First-principles data

orthorhombic disilicon dinitride oxide (Cmc21), migration of the Co interstitial, q = 0, unpaired electrons: 1; DFT (r2SCAN); migration barrier (along [0 0 1]) 0.64 eV; upper bound on the migration barrier (within the (1 0 0) plane) 2.12 eV
zinc blende gallium(III) phosphide, migration of the Ni interstitial, q = 0; RPA+ on HSE06's orbitals; migration barrier (in all three dimensions) 0.61 eV
magnesium tetraphosphide (P21/c), migration of the Mg interstitial, ion charge: 2, path: the easiest; HSE06 on a learned potential's paths; migration barrier 0.55 eV
HfSiO4, Ti migration by the interstitial mechanism, zircon-type, charge +2, unpaired electrons: 2; RPA+ on HSE06's orbitals (remark: this method missed its lab check); migration barrier (along [0 0 1]) 0.31 eV
zinc blende cadmium(II) telluride, migration of the Cl interstitial, q = -1; DFT (r2SCAN) (remark: this method missed its lab check); migration barrier (in all three dimensions) 0.83 eV
diamond-cubic elemental silicon (Fd-3m), Si-vacancy-assisted migration of Si-site In, q = -1; hybrid DFT (HSE06) (remark: In r2SCAN, at the lowest form, the triplet lies only +0.02 eV from the closed shell before it relaxes, and it has a path only in the smaller cell); migration barrier (in all three dimensions) 2.27 eV
polar orthorhombic hafnium dioxide (Pca21), migration of the As interstitial, q = +5; hybrid DFT (HSE06); migration barrier (along [0 0 1]) 2.69 eV
diamond-cubic germanium, migration of the Ni interstitial, q = 0; RPA+ on r2SCAN's orbitals; migration barrier (in all three dimensions) 0.30 eV